When LiNbO2(0001) (P63/mmc) with an Ag(111) (Fm-3m) overlayer is calculated with r2SCAN+rVV10 with HSE06 band edges (remark: this method failed a lab check: a barrier's change between two metals on one substrate), the electron injection barrier is 2.17 eV and the hole injection barrier is 0.186 eV. We ran r2SCAN+rVV10 on Pd(111) on NiSi2(111) (fluorite structure) and found that its interface spacing is 1.76 Å.